First-principles data

Q: What does PBEsol+DMFT give for Fe3Al in Fm-3m?
A: The max. long-lived d moment (PM state) is 2.211 μB and the largest instantaneous d-shell moment m_inst is 2.538 μB.

Task: estimate the PBEsol+DMFT result for Hf2NbSe2Te4 in P3m1.
Answer: max. long-lived d moment (PM state) 0.281 μB, largest instantaneous d-shell moment m_inst 1.786 μB and quasiparticle mass enhancement 1.131

Q: What does PBEsol+DMFT give for K2PbMnV2O8 in P-3m1?
A: The max. long-lived d moment (PM state) is 4.801 μB and the largest instantaneous d-shell moment m_inst is 4.822 μB.

Q: What does PBEsol+DMFT give for Cr2NiIr5 in I4/mmm?
A: The max. long-lived d moment (PM state) is 1.373 μB, the largest instantaneous d-shell moment m_inst is 2.425 μB and the quasiparticle mass enhancement is 1.937.

Q: What does PBEsol+DMFT give for Fe2ZrO5 in Cmcm?
A: The max. long-lived d moment (PM state) is 4.716 μB and the largest instantaneous d-shell moment m_inst is 4.742 μB.

Q: What does PBEsol+DMFT give for Ta incorporated on the Ti sublattice (TaTi) in Sn2TiO4 in P4_2/mbc (site fraction 1/4)?
A: The max. long-lived d moment (PM state) is 0.861 μB and the largest instantaneous d-shell moment m_inst is 1.382 μB.

Q: What does PBEsol+DMFT give for I incorporated on the Se sublattice (I_{Se}) (site 2 of 7) in V2Pt2SSe7 in Pm (site fraction 1/14)?
A: The max. long-lived d moment (PM state) is 1.568 μB and the largest instantaneous d-shell moment m_inst is 2.216 μB.

Task: estimate the PBEsol+DMFT result for MnCo3Se4 in P-43m.
Answer: max. long-lived d moment (PM state) 3.678 μB and largest instantaneous d-shell moment m_inst 3.848 μB

Q: What does PBEsol+DMFT give for MnIrCl6 in C2?
A: The max. long-lived d moment (PM state) is 4.644 μB and the largest instantaneous d-shell moment m_inst is 4.685 μB.

Q: What does PBEsol+DMFT give for VPd5As in P4/mmm?
A: The max. long-lived d moment (PM state) is 2.201 μB and the largest instantaneous d-shell moment m_inst is 2.659 μB.

Q: What does PBEsol+DMFT give for Ti6CuTe2 in P-62m?
A: The max. long-lived d moment (PM state) is 0.176 μB, the largest instantaneous d-shell moment m_inst is 1.685 μB and the quasiparticle mass enhancement is 1.243.

Task: estimate the PBEsol+DMFT result for V4Co4SiGe3 in P-43m.
Answer: max. long-lived d moment (PM state) 0.070 μB and largest instantaneous d-shell moment m_inst 1.852 μB

Task: estimate the PBEsol+DMFT result for Ag incorporated on the Rh sublattice (AgRh) in RhAl5 in I4/mcm (dopant: Ag, 12.5%).
Answer: max. long-lived d moment (PM state) 0.014 μB and largest instantaneous d-shell moment m_inst 1.112 μB